First-principles data

[TPSS] NbSnS2Se2 (P-6m2), at 0.5 GPa: density of electronic states g(E) within roughly 0.2 eV on either side of the Fermi level = 0.583 states/eV per atom
[optB88-vdW] HfAu5Al4 (P4/mmm, No. 123), on the lattice of HfIr5Al4: density of electronic states g(E) within roughly 0.2 eV on either side of the Fermi level = 0.356 states/eV per atom
[WC] ScSb (P63/mmc, No. 194): density of electronic states g(E) within roughly 0.2 eV on either side of the Fermi level = 0.241 states/eV per atom, mean Fermi velocity ⟨vF⟩ = 4.820 10⁵ m/s
[BEEF-vdW] ZrW2Si2 (P4/mbm, No. 127): density of electronic states g(E) within roughly 0.2 eV on either side of the Fermi level = 0.645 states/eV per atom
[r2SCAN meta-GGA] Ta2V2C3 (R3m), on the lattice of Ta2Nb2C3: density of electronic states g(E) within roughly 0.2 eV on either side of the Fermi level = 0.493 states/eV per atom
[rev-vdW-DF2] sudovikovite (PtSe2), -1% uniaxial strain along [11-20]: density of electronic states g(E) within roughly 0.2 eV on either side of the Fermi level = 0.277 states/eV per atom, mean Fermi velocity ⟨vF⟩ = 4.219 10⁵ m/s, strain energy per atom = 0.777 meV/atom, longitudinal stress in uniaxial tension (+) or compression (−) = -1.197 GPa
[GGA-PBEsol] RuNi3Rh3Al (R3m, No. 160): density of electronic states g(E) within roughly 0.2 eV on either side of the Fermi level = 1.331 states/eV per atom
[LDA (VWN)] NbPt2 (Immm, No. 71), (1 0 0) face, 7.0 Å film: density of electronic states g(E) within roughly 0.2 eV on either side of the Fermi level = 0.862 states/eV per atom
[GGA-PBEsol] TiPtSi2 (Pmmm), -1% uniaxial strain along [010]: density of electronic states g(E) within roughly 0.2 eV on either side of the Fermi level = 0.544 states/eV per atom, mean Fermi velocity ⟨vF⟩ = 4.546 10⁵ m/s, strain energy per atom = 0.241 meV/atom, longitudinal stress in uniaxial tension (+) or compression (−) = -0.360 GPa
[HSE06 hybrid DFT] Cu3Au-type HfIr3, +1.5% shear strain between [001] and [110]: density of electronic states g(E) within roughly 0.2 eV on either side of the Fermi level = 0.482 states/eV per atom, mean Fermi velocity ⟨vF⟩ = 6.151 10⁵ m/s, strain energy per atom = 2.533 meV/atom, shear stress = 3.537 GPa
[GGA-PBEsol] RuNi2Si3 (P4/mmm, No. 123): density of electronic states g(E) within roughly 0.2 eV on either side of the Fermi level = 0.283 states/eV per atom, GH = 62.67 GPa, isotropic Young's modulus in the Voigt–Reuss–Hill (VRH) scheme = 171.8 GPa, elastic stiffness coefficient c11 = 317.8 GPa, elastic stiffness coefficient c12 = 188.0 GPa, elastic stiffness coefficient c13 = 159.6 GPa
[DFT-LDA] Zr2PdAu3 (P4mm, No. 99): density of electronic states g(E) within roughly 0.2 eV on either side of the Fermi level = 0.444 states/eV per atom
[r2SCAN meta-GGA] Ca3GaO (Pm-3m, No. 221), +0.8% biaxial strain in the (001) plane: density of electronic states g(E) within roughly 0.2 eV on either side of the Fermi level = 0.651 states/eV per atom
[GGA-PBEsol] TaCu2Al (P4/mmm, No. 123), (1 1 0) face, 10.1 Å film: density of electronic states g(E) within roughly 0.2 eV on either side of the Fermi level = 0.612 states/eV per atom
[GGA-PBEsol] Fe, (0001) film, about 8 Å thick, with In for the outermost Fe: density of electronic states g(E) within roughly 0.2 eV on either side of the Fermi level = 0.926 states/eV per atom, spin polarisation of the electronic states near the Fermi level = 5.45 %, largest on-site spin moment = 0.871 μB
[HSE03] Sc5Co4Ge (P4/mmm), on the lattice of Sc5Co4Sn (remark: doubtful: it relaxed to a cell whose proportions differ from the given one's by over 8%): density of electronic states g(E) within roughly 0.2 eV on either side of the Fermi level = 0.362 states/eV per atom